## C₃₄H₂₈N₄ (C2/m, no. 12)
HSE06+D3(BJ) results
unit cell volume: 1294 Å³
number of atoms in the cell: 132

## CeNH (P4/nmm, no. 129)
r2SCAN+rVV10 results
unit cell volume: 85.02 Å³
number of atoms in the cell: 6
volume per atom: 14.17 Å³

## AgCu2Al4 (I4/mmm)
DFT (PBEsol) results
unit cell volume: 214.5 Å³
number of atoms in the cell: 14
volume per atom: 15.32 Å³

## SrCrO₄ (Imma, no. 74)
DFT (r2SCAN) results
unit cell volume: 363.5 Å³
number of formula units Z: 4
volume per atom: 15.15 Å³

## tetragonal perovskite CsSrCl₃
BEEF-vdW results
unit cell volume: 376.9 Å³
number of atoms in the cell: 10
volume per atom: 37.69 Å³

## rhombohedral perovskite CsGeI₃
hybrid DFT (HSE06) results
unit cell volume (hexagonal axes, Z = 3): 675.1 Å³
volume per atom: 45.01 Å³

## Cu2CdSiTe2S2 (C2)
HSE06+D3 results
unit cell volume (Z = 2): 357.9 Å³

## hexagonal ZrO
DFT (r2SCAN) results
unit cell volume: 77.10 Å³
number of formula units Z: 3